Crystal, Space group, Case, Theory, Remark, Result
LaRhPdIn2, "P4/nmm, No. 129", -, DFT (r2SCAN), -, 5d-projected electron count per La site in the occupied bands 1.9; occupied La 5d band centre relative to E_F -2.34 eV; 4f-projected electron count per La site in the occupied bands 0.2; occupied La 4f band centre relative to E_F -1.64 eV; 4d-projected electron count per Pd site in the occupied bands 9.3; occupied Pd 4d band centre relative to E_F -3.21 eV
MnFeAl2, "Fm-3m, No. 225", -, hybrid DFT (HSE06), -, calculated band gap E_g 0.0 eV
GaS2, "P-1, No. 2", electron carriers, r²SCAN + SOC, -, Seebeck coefficient S at T = 300 K and doping concentration 1e+18 cm⁻³ -433 μV/K; Seebeck coefficient S at T = 300 K and doping concentration 1e+19 cm⁻³ -243 μV/K; Seebeck coefficient S at T = 300 K and doping concentration 1e+20 cm⁻³ -107 μV/K; Seebeck coefficient S at T = 300 K and doping concentration 1e+21 cm⁻³ -38 μV/K
Zr3Fe2Pd2As4, "Pm, No. 6", -, DFT (r2SCAN), -, single-crystal elastic constant C46 0.7 GPa
Mn3Pd5, Cmmm, -, DFT (r2SCAN), -, single-crystal elastic constant C44 77.6 GPa; single-crystal elastic constant C55 91.4 GPa; single-crystal elastic constant C66 97.5 GPa
Ba2ThAs2Se, "P-3m1, No. 164", -, r²SCAN+rVV10, -, formation energy per atom -1.8 eV per atom
K2GaTiCl6, P-1, -, r²SCAN+U+rVV10, -, formation energy per atom -1.8 eV per atom
CsKPdC2, "P3m1, No. 156", -, MACE-MPA-0 (machine-learned potential), -, lowest optical phonon frequency at Γ (imaginary shown as negative) 27.28 cm-1
TiNbWAl9, "Fmm2, No. 42", -, hybrid DFT (HSE06), -, calculated band gap E_g 0.0 eV
CrHfVO6, "P42nm, No. 102", -, r²SCAN+U, -, conduction-band effective mass 1.80 m₀
Ag2FeF5, "Immm, No. 71", -, r²SCAN+U, -, average Bader volume of Ag 18.7 Å^3; average Bader volume of Fe 7.1 Å^3; average Bader volume of F 13.1 Å^3
Y2Pt6P, "R-3m, No. 166", -, DFT (r2SCAN), -, absorptive part of the interband relative permittivity at 3 eV 12; absorptive part of the interband relative permittivity at 5 eV 7.4
LuBr2Cl, C2, -, r²SCAN+rVV10, -, formation energy per atom -2.2 eV per atom
Sr8RhCu2, "C2/m, No. 12", -, r²SCAN+rVV10, -, Sr 4d PDOS at E_F (states/eV/Sr atom) 0.54; Rh 4d PDOS at E_F (states/eV/Rh atom) 0.096; Cu 3d PDOS at E_F (states/eV/Cu atom) 0.036
K2NiF5, "Pnma, No. 62", -, r²SCAN+U, -, formation energy per atom -2.6 eV per atom
Bi3InTa4O16, "P1, No. 1", -, r²SCAN + SOC, -, SOC-induced valence-band spin splitting 6 meV; valence-band spin-splitting coefficient α 0.07 eV Å; magnitude of the conduction-band spin splitting 210 meV
Ta2O3(TeO3)2, "P21/c, No. 14", interstitial Te, r²SCAN with HSE06 band edges, further charges may be stable, "zero-phonon line for electron capture in charge state +3 2.54 eV; d_FC (electron capture, initial charge state +3) 0.83 eV; ⟨ħω⟩ (e⁻ capture, initial q = +3) 59 meV; Huang–Rhys factor (lower bound) for electron capture in the +3 charge state 14.1; classical barrier for electron capture by multiphonon emission at a center of charge +3 0.87 eV; peak emission energy E_em for electron capture at charge +3 (if radiative) 1.71 eV"
Sr3AlP3, "Cmce, No. 64", "vacant Sr site, 8f site at (0, 0.17, 0.15), most favorable growth conditions for the defect", r²SCAN+rVV10 with HSE06 band edges, -, formation energy at the VBM for charge state -1 3.37 eV; formation energy at the VBM for charge state -2 4.07 eV
ScCo4Ru, "F-43m, No. 216", -, DFT (r2SCAN), -, magnetic moment 1.3 μB per atom
NbMo, "Pm-3m, No. 221", -, RPA@PBEsol, doubtful: it includes the strain energy of another functional's geometry, formation energy per atom -0.1 eV per atom
BaRh2Si2, I4/mmm, -, DFT (r2SCAN), "metallic, and in good metals electrons carry most of the heat", "B/G 1.49; longitudinal sound velocity v_L 4.75 km s⁻¹; transverse acoustic velocity 2.83 km s⁻¹; mean acoustic wave velocity 3.13 km s⁻¹; T_D 340 K; κ_L,min 0.77 W m-1 K-1"
AgPd, "I41/amd, No. 141", -, DFT (PBEsol), doubtful, average band velocity magnitude at E_F 4.618 10⁵ m/s
Cd3(SeO3)2Cl2, "C2/m, No. 12", -, DFT (r2SCAN), -, conduction-band effective mass 0.70 m₀
Sc6Zr3In, "P21/m, No. 11", -, DFT (r2SCAN), -, magnetic moment 0.0 μB per atom
IrPt, "Pm-3m, No. 221", -, DFT (r2SCAN), -, average volume per atom 15 Å3/atom
TiTaCo, Fmmm, -, DFT (r2SCAN), -, single-crystal elastic constant C11 311 GPa; single-crystal elastic constant C12 101 GPa; single-crystal elastic constant C13 128 GPa; single-crystal elastic constant C22 238 GPa; single-crystal elastic constant C23 201 GPa; single-crystal elastic constant C33 276 GPa
Mo2Pd3, I4/mmm, -, DFT (r2SCAN), -, spectral width of the hyperbolic regime 0.00 eV; average imaginary part of the interband relative permittivity (800–2500 nm) 69
Pd3PtAu4, "I4/mmm, No. 139", -, DFT (r2SCAN), -, Pd–Au nearest-neighbor distance 2.83 Å; Pd–Pt nearest-neighbor distance 2.84 Å
CaUNbO6, P-31c, -, r²SCAN+U, -, Nb–O nearest-neighbor distance 2.00 Å; U–O nearest-neighbor distance 2.15 Å; Ca–O nearest-neighbor distance 2.42 Å
CrFeIr2, Pmmm, -, DFT (LDA), -, bulk modulus K 311 GPa
As2Se3, "Pnma, No. 62", "Ge substitutional on As, growth environment most conducive to this defect, lattice site 4c (0.05, 0.25, 0.17)", r²SCAN+rVV10 with HSE06 band edges, "The perfect crystal gains by a distortion that a defect or a carrier set off in another calculation, so it is probably unstable at 0 K, and these numbers are for the undistorted form", formation energy (E_F = E_g/2) 0.48 eV
La3BO3N2, "Pnma, No. 62", "S substitutional on N, growth environment most conducive to this defect, lattice site 4c (0.23, 0.25, 0.53)", r²SCAN with HSE06 band edges, further charges may be stable, formation energy at the VBM for charge state 0 2.81 eV